Calculated properties

DFT-r2SCAN gives Ba2PtGaAl2 (space group P4mm, no. 99) a 5p-projected electron count per Ba site in the occupied bands of 5.9, an occupied Ba 5p band center relative to the Fermi level of -14.02 eV, a 5d-projected electron count per Pt site in the occupied bands of 9.2, an occupied Pt 5d band center relative to the Fermi level of -3.54 eV, a 4s-projected electron count per Ga site in the occupied bands of 1.3 and an occupied Ga 4s band center relative to the Fermi level of -5.83 eV. DFT-PBEsol predicts that ordered AuIn0.5Ga0.5O2 (space group Pmma, no. 51) (remark: without LO-TO splitting) has a highest Γ-point phonon frequency of 669 cm⁻¹. DFT-r2SCAN predicts that MgPd2PtB (space group P4/mmm) has an unscreened Drude plasma energy of 4.64 eV, an energy of the lowest plasmon mode of 15.17 eV, a localised surface plasmon Q factor (−ε1/ε2) for 633 nm light of 0.08, a solar absorptance at zero transmittance of 42 %, a fraction of daylight transmitted by a 10-nm-thick film of 21 % and a spectral width of the hyperbolic regime of 0.00 eV. GW (G₀W₀@r2SCAN) predicts that Mg3HfTi2N6 (space group C2/m, no. 12) has a quasiparticle weight at the valence band maximum of 0.76 and a Z_CBM of 0.76. DFT-r2SCAN predicts that BiCmO2Cl2 (space group P4mm, no. 99) has an energy above hull (E_hull) of 0.0 meV per atom, a cohesive energy per atom of 4.73 eV/atom, a volumetric mass density of 8.41 g/cm^3, a net magnetisation of 0.00 μB per formula unit and an E_form (SOC) of -2.252 eV/atom. r2SCAN+rVV10 predicts that Ca8SnBi5 (space group I-4, no. 82) has a compression modulus of 37 GPa. DFT-PBEsol gives RbC2O2 (space group C2/m, no. 12) (lattice fixed to that of CsC2O2) an average nearest-neighbour interatomic distance of 1.616 Å and an average distance from the Rb site to its 6 nearest neighbors of 3.064 Å. r2SCAN+rVV10 predicts that the (021) surface of In2TeSe2 (space group Cc) has an E_surf of 0.53 J/m^2. RPA+ on HSE06's orbitals predicts that H_i migration in wurtzite BeO (q = +1) (remark: this method missed its lab check) has an energy barrier for diffusion within the (0 0 1) plane of 0.77 eV. DFT-r2SCAN gives Ni3Pd4Cu (space group C2/m, no. 12) a μ_0M_s of 0.44 T and a degree of spin polarisation at the Fermi energy of -64 %. DFT-HSE06 gives C14H9O10S2Yb (space group P-1, no. 2) a computed smallest direct gap of 3.38 eV. r2SCAN+rVV10 gives Rb5Se3 (space group I4/m) a dNN(Se–Se) of 2.42 Å, a dNN(Rb–Rb) of 3.15 Å and a nearest-neighbour Rb–Se distance of 3.34 Å. DFT-PBEsol gives MgCd2ZnSe4 (space group Pm) a min. optical phonon freq. at Γ (imag. as negative) of 32.53 cm⁻¹. r2SCAN with hybrid band edges gives the 4H-SiC/a-Si0.5Ti0.5O1.71N0.19 interface (remark: a learned potential made the glass) a hole barrier height of 1.77 eV. r2SCAN with HSE06 band edges predicts that O vacancy in parawollastonite (CaSiO3) (space group P21/c) (site 4e at 0.24 0.63 0.01, in the growth that favours it most) has a defect formation energy at mid-gap of 1.12 eV. DFT-r2SCAN predicts that Pb6Bi4SnTe11Se2 (space group P-1, no. 2) has a ΔHf of -0.38 eV/atom. PET-OMat-S (machine-learned potential) gives Cu2NiSiO4 (space group P2/m, no. 10) a min. optical phonon freq. at Γ (imag. as negative) of 83.04 cm⁻¹. r2SCAN with HSE06 band edges predicts that the v_O defect in CsTa3O6(SeO3)2 (space group P-3m1, no. 164) (6i site at (0.49, 0.51, 0.82), under the growth conditions most favorable for the defect) (remark: further charges may be stable) has a defect formation energy at mid-gap of 0.71 eV. r2SCAN+rVV10 predicts that orthorhombic Y4C5(110) on monoclinic TaSb2(20-1) has a work of separation W_sep of 1.67 J/m^2, a shortest interatomic distance across the interface of 2.33 Å and a CPD of -1.32 eV. r2SCAN+U gives NiZrF6 (space group R-3, no. 148) (temperature: 300 K) a 100 × F_cubic/F_harmonic at classical thermal displacements of 20, a percentage share of four-phonon interactions in the scattering of heat-conducting phonons of 17 and a percentage of κ_lat carried by phonon coherences of 10. r2SCAN+U gives MgNiPdO4 (space group Imma, no. 74) (temperature: 300 K) a 100 × F_cubic/F_harmonic at classical thermal displacements of 15, a percentage share of four-phonon interactions in the scattering of heat-conducting phonons of 3 and a percentage of κ_lat carried by phonon coherences of 1. r2SCAN+rVV10 predicts that Nb4AlC3 (space group P6_3/mmc, no. 194) has a ΔHf of -0.67 eV/atom. r2SCAN+rVV10 gives Tl3SmHo2S6 (space group C2/m) (remark: 4f levels left out) a computed band-gap energy of 1.77 eV. r2SCAN shifted to the HSE06 gap predicts that InPS4 (space group I-4) has an index of refraction at 589 nm for light polarized perpendicular to the c-axis of 2.43 and a real part of the refractive index for E ∥ c at 589 nm of 2.38. In the lab, it shows a refractive index of 2.3963 (at 546 nm, in the basal plane) and a refractive index of 2.475 (at 546 nm, along c).